| Crystal | Symmetry | Functional | Result |
|---|---|---|---|
| Mn$_4$N$_3$ | I4/mmm | r2SCAN meta-GGA | energy above hull 27 meV/atom; cohesive energy 4.46 eV/atom; states at Fermi level 0.34 per eV per atom; unenhanced Sommerfeld coefficient 5.60 mJ/(mol K²); density 6.14 g/cm³ |
| Zr2Fe2Ir2GaAl | P-4m2 | r2SCAN meta-GGA | energy above hull 146 meV/atom; cohesive energy 5.76 eV/atom; states at Fermi level 0.36 per eV per atom; unenhanced Sommerfeld coefficient 6.80 mJ/(mol K²); density 10.43 g/cm³; formation energy with spin-orbit coupling -0.581 eV/atom |
| BaSr$_2$RhIn | P4/mmm | r2SCAN meta-GGA | energy above hull 97 meV/atom; cohesive energy 2.99 eV/atom; states at Fermi level 0.62 per eV per atom; unenhanced Sommerfeld coefficient 7.25 mJ/(mol K²); density 4.91 g/cm³ |
| CsRb$_2$MoCl$_8$ | P2/m | r2SCAN+U+rVV10 | energy above hull 56 meV/atom; states at Fermi level 0.05 per eV per atom; unenhanced Sommerfeld coefficient 1.4 mJ/(mol K²); density 3.27 g/cm³ |
| Ba2Cu3AmO6 | P4/mmm | r2SCAN meta-GGA | energy above hull 18 meV/atom; cohesive energy 4.94 eV/atom; states at Fermi level 0.16 per eV per atom; unenhanced Sommerfeld coefficient 4.6 mJ/(mol K²); density 7.45 g/cm³; formation energy with spin-orbit coupling -2.034 eV/atom |
| Ti$_4$Co$_3$Pd | R$\bar{3}$m | r2SCAN meta-GGA | energy above hull 60 meV/atom; cohesive energy 5.01 eV/atom; states at Fermi level 0.99 per eV per atom; unenhanced Sommerfeld coefficient 18.64 mJ/(mol K²); density 7.01 g/cm³ |
| Mg$_4$AgGa$_5$ | P4/mmm | r2SCAN meta-GGA | energy above hull 77 meV/atom; cohesive energy 2.48 eV/atom; states at Fermi level 0.31 per eV per atom; unenhanced Sommerfeld coefficient 7.4 mJ/(mol K²); density 5.11 g/cm³ |
| ScPS | Pnma | r2SCAN meta-GGA | energy above hull 83 meV/atom; cohesive energy 4.97 eV/atom; states at Fermi level 0.04 per eV per atom; unenhanced Sommerfeld coefficient 0.30 mJ/(mol K²); density 3.51 g/cm³ |
| CoVSe$_2$ | P$\bar{4}$m2 | r2SCAN+rVV10 | energy above hull 134 meV/atom; cohesive energy 4.41 eV/atom; states at Fermi level 0.41 per eV per atom; unenhanced Sommerfeld coefficient 3.84 mJ/(mol K²); density 5.47 g/cm³ |
| Pd4InGe | Pnma | r2SCAN meta-GGA | energy above hull 30 meV/atom; cohesive energy 4.29 eV/atom; states at Fermi level 0.35 per eV per atom; unenhanced Sommerfeld coefficient 5.04 mJ/(mol K²); density 10.56 g/cm³ |
| Ba2MgRh4Sn3 | P-4m2 | r2SCAN meta-GGA | energy above hull 61 meV/atom; cohesive energy 4.34 eV/atom; states at Fermi level 0.46 per eV per atom; unenhanced Sommerfeld coefficient 10.8 mJ/(mol K²); density 7.72 g/cm³; formation energy with spin-orbit coupling -0.609 eV/atom |
| NbPd$_9$In$_2$ | P4/mmm | r2SCAN meta-GGA | energy above hull 0.0 meV/atom; cohesive energy 4.52 eV/atom; states at Fermi level 0.25 per eV per atom; unenhanced Sommerfeld coefficient 7.1 mJ/(mol K²); density 11.26 g/cm³ |
| Ag$_6$PaCl$_{12}$ | R$\bar{3}$ | r2SCAN+rVV10 | energy above hull 38 meV/atom; cohesive energy 3.30 eV/atom; states at Fermi level 0.48 per eV per atom; unenhanced Sommerfeld coefficient 21.3 mJ/(mol K²); density 4.67 g/cm³; formation energy with spin-orbit coupling -1.109 eV/atom |
| Y$_2$Pd$_2$Bi | P4/mbm | r2SCAN meta-GGA | energy above hull 82 meV/atom; cohesive energy 4.67 eV/atom; states at Fermi level 0.62 per eV per atom; unenhanced Sommerfeld coefficient 7.30 mJ/(mol K²); density 8.77 g/cm³; formation energy with spin-orbit coupling -0.901 eV/atom |
| LaPt$_2$In$_7$ | I4/mmm | r2SCAN meta-GGA | energy above hull 0.0 meV/atom; cohesive energy 3.83 eV/atom; states at Fermi level 0.31 per eV per atom; unenhanced Sommerfeld coefficient 7.3 mJ/(mol K²); density 9.32 g/cm³; formation energy with spin-orbit coupling -0.609 eV/atom |
| Hf3Zr3VBi2 | P-62m | r2SCAN meta-GGA | energy above hull 0.0 meV/atom; cohesive energy 5.31 eV/atom; states at Fermi level 0.45 per eV per atom; unenhanced Sommerfeld coefficient 9.63 mJ/(mol K²); density 10.5 g/cm³; formation energy with spin-orbit coupling -0.245 eV/atom |
| TaPdSe$_5$ | Cmcm | r2SCAN+rVV10 | energy above hull 10 meV/atom; cohesive energy 4.32 eV/atom; states at Fermi level 0.21 per eV per atom; unenhanced Sommerfeld coefficient 3.50 mJ/(mol K²); density 7.16 g/cm³; formation energy with spin-orbit coupling -0.566 eV/atom |
| CaYAu4 | Amm2 | r2SCAN meta-GGA | energy above hull 109 meV/atom; cohesive energy 4.05 eV/atom; states at Fermi level 0.50 per eV per atom; unenhanced Sommerfeld coefficient 7.14 mJ/(mol K²); density 11.83 g/cm³; formation energy with spin-orbit coupling -0.725 eV/atom |
| ScMo4 | I4/m | r2SCAN meta-GGA | energy above hull 54 meV/atom; cohesive energy 5.26 eV/atom; states at Fermi level 0.82 per eV per atom; unenhanced Sommerfeld coefficient 9.65 mJ/(mol K²); density 8.67 g/cm³ |
| KEuS$_2$ | R$\bar{3}$m | r2SCAN+rVV10 | energy above hull 20 meV/atom; cohesive energy 4.24 eV/atom; states at Fermi level 0.66 per eV per atom; unenhanced Sommerfeld coefficient 6.20 mJ/(mol K²); density 3.94 g/cm³ |
| In$_2$GaBi | P2$_1$/m | r2SCAN+rVV10 | energy above hull 101 meV/atom; cohesive energy 2.64 eV/atom; states at Fermi level 0.42 per eV per atom; unenhanced Sommerfeld coefficient 4.00 mJ/(mol K²); density 8.12 g/cm³; formation energy with spin-orbit coupling 0.079 eV/atom |
| Cr2AlB6 | P6/mmm | r2SCAN meta-GGA | energy above hull 24 meV/atom; cohesive energy 5.55 eV/atom; states at Fermi level 0.19 per eV per atom; unenhanced Sommerfeld coefficient 3.96 mJ/(mol K²); density 4.58 g/cm³ |
| Ti3TaRh4 | Pmma | r2SCAN meta-GGA | energy above hull 61 meV/atom; cohesive energy 6.17 eV/atom; states at Fermi level 0.81 per eV per atom; unenhanced Sommerfeld coefficient 15.36 mJ/(mol K²); density 10.15 g/cm³; formation energy with spin-orbit coupling -0.702 eV/atom |
| Hf$_6$MnIn$_2$ | P$\bar{6}$2m | r2SCAN meta-GGA | energy above hull 26 meV/atom; cohesive energy 5.30 eV/atom; states at Fermi level 0.62 per eV per atom; unenhanced Sommerfeld coefficient 13.23 mJ/(mol K²); density 11.83 g/cm³; formation energy with spin-orbit coupling -0.170 eV/atom |